{"formula": "TlAgPuS3", "sg": "Cmcm", "xc": "r2SCAN", "effective density of states in the valence band at 300 K [per cm³]": 2.8e+19, "energy separation to the next valence band of the same spin [eV]": 0.05, "absolute energy difference between the majority- and minority-spin VBMs [eV]": 0.15}
{"formula": "rhombohedral Hf₂FeAl₃", "sg": "R3̄m", "xc": "r2SCAN", "Hf local moment [μB]": -0.17, "Fe local moment [μB]": 2.47}
{"formula": "monoclinic VOBrCl", "sg": "C2", "xc": "r2SCAN+U+rVV10", "E_above_hull [meV/atom]": 1, "density [g/cc]": 3.78}
{"formula": "rhombohedral Ba₂EuV₂O₈", "sg": "R3̄m", "xc": "r2SCAN", "Ba 5p PDOS per atom integrated over occupied states": 5.9, "occupied Ba 5p band center relative to the valence band maximum [eV]": -13.89, "Eu 5d PDOS per atom integrated over occupied states": 0.7, "occupied Eu 5d band center relative to the valence band maximum [eV]": -5.75, "Eu 4f PDOS per atom integrated over occupied states": 6.9, "occupied Eu 4f band center relative to the valence band maximum [eV]": -0.09}
{"formula": "Ca3TaO6", "sg": "R-3", "case": "(10-11) surface, ending in O over Ca", "xc": "r2SCAN", "electron work function [eV]": 5.3}
{"formula": "orthorhombic Sc₆MgCo₂", "sg": "Immm", "xc": "r2SCAN", "elastic stiffness constant C11 [GPa]": 92.5, "elastic stiffness constant C12 [GPa]": 43.8, "elastic stiffness constant C13 [GPa]": 62.9, "elastic stiffness constant C22 [GPa]": 94.9, "elastic stiffness constant C23 [GPa]": 53.2, "elastic stiffness constant C33 [GPa]": 86.3}
{"formula": "titanite (calcium titanium silicate)", "sg": "C2/c", "xc": "r2SCAN", "wavenumber of the highest-lying longitudinal polar phonon [cm-1]": 1009}
{"formula": "tetragonal Ag₂InAlSe₄", "sg": "I4̄", "xc": "full matrix elements in PBEsol, on HSE06's bands", "μe from full e–ph matrix elements [cm²/(V s)]": 830}